First-principles data

KYS2 (space group R-3m)
functional: DFT-LDA
unit-cell volume (hexagonal axes, 12 atoms): 288.3 Å³

ZrLiKF6 (space group P312)
functional: MS-PBEl
cell volume: 154.1 Å³
number of formula units Z: 1
volume per atom: 17.12 Å³

Zn3Pt2Ca (space group P6/mmm)
functional: r2SCAN meta-GGA
volume of the conventional unit cell: 104.1 Å³
number of formula units Z: 1

lead(II) selenide (space group Pm-3m)
functional: DFT (PBEsol)
unit-cell volume (Z = 1): 50.70 Å³